First-principles data

crystal	symmetry	method	result
ScHfGe2N5	Pnma	r²SCAN	cell volume (Z = 4) 479.5 Å³
AlHTe	P213	r²SCAN	cell volume 288.5 Å³; number of atoms in the cell 12; volume per atom 24.04 Å³
tetragonal Pd-Cu-Zn compound Pd2CuZn	#123	r²SCAN	cell volume 54.04 Å³; number of atoms in the cell 4
rhombohedral indium gallium aluminum arsenide InGa3AlAs5	#160	rev-vdW-DF2	cell volume (hexagonal axes) 748.0 Å³; number of formula units Z 3